Computed values

Within r2SCAN+D4+SOC, a neutral In-on-Au antisite (site 2 of 2) in Au4InSb (P2/c) (24-atom cell) is found to have a density of states within about 0.4 eV of the Fermi level of 0.345 states/eV per atom.
S substituting for Te in ScPd5Te (P4/mmm) (1 in 4) was studied in r²SCAN, where its density of states within about 0.4 eV of the Fermi level equals 0.357 states/eV per atom.
Au substituting for Ni (site 4 of 4) in MnFe2Ni3 (P4/mmm) (16.7% Au) was studied in AM05 (remark: doubtful: the run may have ended in a false, metastable or unconverged electronic or spin state), where its density of states within about 0.4 eV of the Fermi level equals 2.240 states/eV per atom, its net spin moment of the cell equals 0.002 μB and its largest spin moment on one atom equals 0.001 μB.
Aluminum substituting for tin (next to 3 Pd and 3 Rh) in La2Rh3PdSn2 (P3m1, no. 156) (substitution level 1/8) was studied in r²SCAN, where its density of states within about 0.4 eV of the Fermi level equals 0.558 states/eV per atom.
Within LDA, a neutral N vacancy in Zr5N2 (P-1) (28-atom cell) is found to have a density of states within about 0.4 eV of the Fermi level of 0.789 states/eV per atom.
Within r2SCAN+SOC, a neutral Al vacancy in La6Al2O (Fm-3m) (36-atom cell) is found to have a density of states within about 0.4 eV of the Fermi level of 1.072 states/eV per atom.
Barium substituting for lanthanum in MgLaCu2Al (I-4m2, no. 119) (substitution level 1/5) was studied in r²SCAN, where its density of states within about 0.4 eV of the Fermi level equals 0.693 states/eV per atom.
Within PBEsol, CsK3NiO4 (Cm, no. 8) is found to have a density of states within about 0.4 eV of the Fermi level of 0.642 states/eV per atom, a spin polarisation near the Fermi level of -84.00 %, a largest spin moment on one atom of 0.836 μB and an energy of mixing from Cs4NiO4 and K4NiO4 in the C2/m structure of 9.924 meV/atom.
Sodium substituting for strontium in SrCa2Zn2 (C2/m, no. 12) (substitution level 1/5) was studied in vdW-DF2, where its density of states within about 0.4 eV of the Fermi level equals 0.854 states/eV per atom.
Palladium substituting for silicon in B20 nickel monosilicide (substitution level 1/16) was studied in PBEsol, where its density of states within about 0.4 eV of the Fermi level equals 0.333 states/eV per atom.
Within r²SCAN, Sr4LaZn (P4/mmm, no. 123) is found to have a density of states within about 0.4 eV of the Fermi level of 1.294 states/eV per atom.
Cadmium substituting for gold in Y2Au (Pnma, no. 62) (substitution level 1/8) was studied in r2SCAN+SOC, where its density of states within about 0.4 eV of the Fermi level equals 0.746 states/eV per atom.